First-principles data

Calculations on cubic H1 Na3 Se1 [Pm3̄m, No. 221] with DFT (r2SCAN) yield a cell volume V (Z = 1) of 91.00 Å³. With hybrid DFT (HSE06), we obtain for ZnAg3Zr4Bi4 [I4mm] a cell volume V (Z = 2) of 580.4 Å³.